| crystal | symmetry | system | theory | remark | result |
|---|---|---|---|---|---|
| MnZn2F6 | C2/m, #12 | - | r2SCANh | - | atomic volume 12 A^3/atom |
| PdNaRbSb2 | Cmcm, #63 | - | r2SCAN+rVV10 | - | E_form -0.5 eV atom⁻¹ |
| MoAg2CsCl8 | P-1, #2 | - | HSE06 hybrid DFT | - | calculated energy gap for one spin direction 2.64 eV |
| Mg14ZnAl | Amm2 | - | r2SCAN meta-GGA | - | second-order elastic constant C11 81.5 GPa; second-order elastic constant C12 24.2 GPa; second-order elastic constant C13 22.2 GPa; second-order elastic constant C22 71.8 GPa; second-order elastic constant C23 30.3 GPa; second-order elastic constant C33 76.0 GPa |
| fergusonite lutetium tantalate | C2/c, #15 | vanadium-for-Ta substitution, in the growth that favours it most | r2SCAN with HSE06 band edges | further charges may be stable | E_f(q = -1, EF = E_VBM) 3.95 eV; E_f(q = -2, EF = E_VBM) 8.07 eV |
| AlIn4As4Sb | I-4m2, #119 | Ga-for-Al substitution, 1 in 5 | HSE06 hybrid DFT | - | calculated widest DOS gap near the Fermi level EF 0.425 eV; calculated E_gap (HOMO-LUMO) 0.425 eV |
| Al2Ir2Mg | Pmmn, #59 | - | GGA-PBEsol | - | density of states within about 0.2 eV of the Fermi energy 0.294 states/eV per atom; Hill-averaged shear modulus GH 56.31 GPa; Young's modulus (Voigt–Reuss–Hill average) 149.9 GPa; ν_VRH 0.331; longitudinal wave speed cL in a polycrystal 4.809 km/s; transverse wave speed cT in a polycrystalline solid 2.418 km/s |
| Na2FeTcF8 | Cmmm | - | HSE06 hybrid DFT | - | calculated smallest direct gap 3.58 eV |
| BiAl2Se4 | P4/nnc | - | r2SCAN + SOC | - | intrinsic Seebeck coefficient at 900 K with DOS scattering -312 μV K⁻¹ |
| Al2CaSe2S2 | Cccm, #66 | - | r2SCAN meta-GGA | - | electron polaron coupling constant α 2.35; electron polaron binding energy Ep 79 meV; Fröhlich polaron coupling constant for holes 2.05; polaronic binding energy of a hole 71 meV; hole polaron effective mass 1.2 m_e; average longitudinal optical (LO) phonon energy 33 meV |
| Ag5NaF6 | C2/m, #12 | - | r2SCAN shifted to the HSE06 gap | - | long-wavelength index of refraction 1.85; electronic contribution to the dielectric constant 3.43; RI at 589 nm 1.92; optical birefringence (λ → ∞) 0.023; Δn at 589 nm 0.020; direct absorption onset at α = 1 μm⁻¹ 2.82 eV |
| C15H15F3N2O2S | P-1, #2 | - | r2SCAN+rVV10 | - | atomic volume 10 A^3/atom |
| Au(111)/V-ended aluminium diboride-type VB2(0001) | - | - | r2SCAN+rVV10 | - | interfacial work of separation 4.23 J m⁻²; contact angle 0 °; interfacial spacing d 2.10 angstrom |
| Ag2Ru2La7 | Cmmm, #65 | - | r2SCAN meta-GGA | - | La 5d PDOS at EF (states/eV/La atom) 1.07; La 4f PDOS at EF (states/eV/La atom) 0.096; Ru 4d PDOS at EF (states/eV/Ru atom) 0.28; Ag 4d PDOS at EF (states/eV/Ag atom) 0.060 |
| Y6FeTe2 | P-62m | - | r2SCAN+rVV10 | - | second-order elastic constant C11 93.9 GPa; second-order elastic constant C12 55.5 GPa; second-order elastic constant C13 36.6 GPa; second-order elastic constant C33 86.1 GPa; second-order elastic constant C44 49.9 GPa |
| MnTiIrO6 | P-31m | - | r2SCAN+U | - | atomic volume 10 A^3/atom |
| IrRhCa2Sb2 | Ibam, #72 | - | r2SCAN meta-GGA | - | occupation n_5p per Sb atom 4.0; mean energy of the filled antimony 5p states measured from the Fermi level -3.71 eV |
| Mn3Sc2Si | P63/mmc, #194 | - | r2SCAN meta-GGA | - | magnetic moment at the Sc site -0.16 μ_B; magnetic moment at the Si site -0.04 μ_B |
| CuMg2Ge | P21/m, #11 | - | r2SCAN meta-GGA | - | atomic volume 17 A^3/atom |
| MgSb2S4 | C2/m, #12 | - | r2SCAN+rVV10 | - | minimum antimony–sulfur bond distance d_min 2.47 angstrom; minimum magnesium–sulfur bond distance d_min 2.58 angstrom |
| Ti4InN3 | P63/mmc, #194 | - | r2SCAN meta-GGA | - | ωp 1.73 eV; vF,rms 2.50 ×10⁵ m/s; ρ0λ product 45.7 ×10⁻¹⁶ Ω m²; minimum plasma frequency 1.64 eV; largest intraband plasma frequency 1.90 eV; figure of merit ρλ along the optimal transport axis 37.3 ×10⁻¹⁶ Ω m² |
| PdNpCl6 | C2/m | - | r2SCAN+rVV10 | - | electron effective mass along c 1.3 m_e; electron mass parallel to the b-axis 8.6 m_e |
| InZnRh4Sc2 | R-3m, #166 | - | r2SCAN meta-GGA | - | Sc 3d PDOS at EF (states/eV/Sc atom) 0.31; Rh 4d PDOS at EF (states/eV/Rh atom) 0.28; Zn 3d PDOS at EF (states/eV/Zn atom) 0.007; In 5s PDOS at EF (states/eV/In atom) 0.075; In 5p PDOS at EF (states/eV/In atom) 0.35 |
| AlSiO3 | P-31m, #162 | at 300 K | r2SCAN meta-GGA | - | phonon frequency below which 50% of the heat is carried 114 cm-1; phonon frequency below which 90% of the heat is carried 309 cm-1 |